Simulation summary

GeSi11C12 (space group R3m)
functional: HSE06+D3
volume of the conventional unit cell (hexagonal axes, Z = 3): 733.0 Å³

ScTe (space group P63/mmc)
functional: DFT-PBE
unit cell volume (8 atoms): 203.9 Å³

NaNbN2 (space group R-3m)
functional: DFT-r2SCAN
unit cell volume (hexagonal axes): 142.7 Å³
number of atoms in the cell: 12

KMnAs2O7 (space group P-1)
functional: r²SCAN+U
conventional cell volume: 315.5 Å³
number of atoms in the cell: 22

YAlS3 (space group Pnma)
functional: r²SCAN+rVV10
unit cell volume: 380.8 Å³
number of formula units Z: 4

BaInAl2Ge (space group Imm2)
functional: HSEsol
unit cell volume (Z = 2): 241.4 Å³

CdI2-type hafnium disulphide
functional: r²SCAN+D3(BJ)
unit cell volume: 66.54 Å³
number of atoms in the cell: 3

TiMo (space group Pm-3m)
functional: PET-OMat-S (machine-learned potential)
unit cell volume: 31.56 Å³
number of atoms in the cell: 2

lanthanum aluminum oxide (space group I4/mcm)
functional: PET-OMAD-S (machine-learned potential)
cell volume V (Z = 4): 219.5 Å³

GdHfF7 (space group P21)
functional: r²SCAN+rVV10
conventional cell volume: 277.2 Å³
number of formula units Z: 2

CeS3 (space group P21/m)
functional: r²SCAN+rVV10
conventional cell volume (8 atoms): 194.7 Å³

Ca2RuCoSn4 (space group Pm)
functional: DFT-PBEsol
unit cell volume (Z = 1): 169.3 Å³

Zr4P3O (space group Cmmm)
functional: DFT-PBEsol
cell volume (Z = 2): 263.3 Å³

MoWSe4 (space group P-6m2)
functional: GFN1-xTB (tight binding)
remark: doubtful: it relaxed to a cell whose proportions differ from the given one's by over 8%
volume of the unit cell: 116.1 Å³
number of formula units Z: 1

IrGa (space group Pnma)
functional: SOGGA
remark: doubtful: it relaxed to a cell whose proportions differ from the given one's by over 8%
cell volume V (Z = 4): 116.3 Å³

Zr4Fe2Pd2Bi3Sb (space group C2)
functional: r²SCAN+rVV10
unit cell volume (24 atoms): 496.6 Å³
volume per atom: 20.69 Å³

Ta2V3Cr (space group R-3m)
functional: DFT-r2SCAN
conventional cell volume (hexagonal axes, Z = 3): 262.9 Å³
volume per atom: 14.60 Å³

GdSBr (space group Pmmn)
functional: r²SCAN+rVV10
unit cell volume: 178.1 Å³
number of formula units Z: 2
volume per atom: 29.69 Å³

Ca2VO4 (space group Cmce)
functional: r²SCAN+U+rVV10
cell volume V (Z = 4): 329.3 Å³

CuInAl2Ga2O8 (space group Imm2)
functional: r²SCANh
volume of the conventional unit cell: 288.0 Å³
number of formula units Z: 2

Ti5FeZn4 (space group P4/mmm)
functional: DFT-r2SCAN
unit cell volume: 150.3 Å³
number of atoms in the cell: 10
volume per atom: 15.03 Å³

CaMg5P4 (space group P-3m1)
functional: vdW-DF3-opt2
unit cell volume (Z = 1): 203.6 Å³

LiZn8GaSe2S8 (space group P2/m)
functional: r²SCAN+rVV10
unit cell volume: 802.4 Å³
number of formula units Z: 2

V5Ni6Sn6 (space group Cm)
functional: DFT-r2SCAN
cell volume: 585.1 Å³
number of formula units Z: 2

divanadium hydride (space group P3221)
functional: DFT-r2SCAN
cell volume V (9 atoms): 87.12 Å³

Ag2CuGa2 (space group C2/m)
functional: DFT-PBEsol
unit cell volume: 152.5 Å³
number of atoms in the cell: 10
volume per atom: 15.25 Å³

Ba2IrN6 (space group Fm-3m)
functional: DFT-PBEsol
cell volume V (Z = 4): 508.7 Å³

ordered Cd0.5Zn0.5S0.75Te0.25 (space group Pm)
functional: PET-MAD-S 1.6 (machine-learned potential)
unit-cell volume: 196.2 Å³
number of atoms in the cell: 8
volume per atom: 24.52 Å³

NaCeP2Se6 (space group P21/c)
functional: r²SCAN+rVV10
unit cell volume: 1010 Å³
number of atoms in the cell: 40
volume per atom: 25.24 Å³

NbFeB (space group P-62m)
functional: DFT-r2SCAN
cell volume (Z = 3): 100.1 Å³

strontium metatantalate (space group C2/m)
functional: DFT-PBEsol
unit cell volume: 262.2 Å³
number of atoms in the cell: 18
volume per atom: 14.57 Å³

Cd2ZnSe3 (space group Cmc21)
functional: Stillinger-Weber (force field)
volume of the conventional unit cell: 622.6 Å³
number of formula units Z: 4